First-principles data

- Cu2CoNi9O16 [P-4m2]: PBE+U volume of the unit cell 283.6 Å³, number of formula units Z 1, volume per atom 10.13 Å³
- InAl3As2Sb2 [R3m]: LDA volume of the unit cell (hexagonal axes) 637.9 Å³, number of formula units Z 3
- Ag8Cd3Ge4WTe12Se4 [Cm]: r²SCAN+rVV10 volume of the unit cell (64 atoms) 1936 Å³
- Ti4O5 [I4/m]: PET-OMAD-S (machine-learned potential) volume of the unit cell 176.6 Å³, number of formula units Z 2
- SrYbZn2O4 [P21/c]: r²SCAN volume of the unit cell (32 atoms) 408.3 Å³
- Ag2ZnGeSeTe3 [Cm]: r²SCAN+SOC volume of the unit cell (Z = 2) 466.0 Å³
- YCo6Ga6 [Immm]: GGA-PBE volume of the unit cell 356.5 Å³, number of atoms in the cell 26, volume per atom 13.71 Å³
- AgMnSbO4F2 [P-1]: r²SCAN+U+rVV10 volume of the unit cell 818.6 Å³, number of atoms in the cell 72
- Ca2TiRuO6 [P4/mmm]: GGA-PBE volume of the unit cell 117.9 Å³, number of formula units Z 1, volume per atom 11.79 Å³
- Na7LiGe2O8 [P1]: r²SCAN volume of the unit cell 233.1 Å³, number of atoms in the cell 18
- Nb7Co6 [R-3m]: GGA-PBE volume of the unit cell (hexagonal axes) 559.6 Å³, number of atoms in the cell 39
- La8HoCu7O24 [Pm-3m]: r²SCAN+U volume of the unit cell 474.0 Å³, number of atoms in the cell 40, volume per atom 11.85 Å³
- CdInPSe [R3m]: r²SCAN+D4 volume of the unit cell (hexagonal axes) 322.6 Å³, number of formula units Z 3, volume per atom 26.88 Å³
- NbCu2 [P6/mmm]: AM05+SOC volume of the unit cell 39.87 Å³, number of formula units Z 1
- Na3Li(SO4)2·6H2O [R3c]: HSEsol volume of the unit cell (hexagonal axes, Z = 6) 1805 Å³
- TiV3N4 [Pm-3m]: r²SCAN volume of the unit cell (8 atoms) 73.04 Å³
- HfZr2PtTe8 [P2/m]: SCAN+rVV10 volume of the unit cell 355.1 Å³, number of atoms in the cell 12
- Ni2CuSn [F-43m]: MACE-MPA-0 (machine-learned potential) volume of the unit cell 214.0 Å³, number of atoms in the cell 16
- LiLuSeS [P1]: GGA-PBEsol volume of the unit cell (Z = 3) 240.3 Å³
- Hf5Ge3 [P63/mcm]: r²SCAN volume of the unit cell (16 atoms) 301.8 Å³
- TiV2 [I4/mmm]: GGA-PBEsol volume of the unit cell (6 atoms) 85.02 Å³, volume per atom 14.17 Å³
- LaPt4CuAl2 [C2/m]: GGA-PBEsol volume of the unit cell (Z = 2) 271.8 Å³
- SnSeO [P31]: LDA volume of the unit cell (9 atoms) 209.1 Å³, volume per atom 23.23 Å³
- Hf2TiC2O [I4/mmm]: GGA-PBEsol volume of the unit cell (12 atoms) 137.5 Å³, volume per atom 11.46 Å³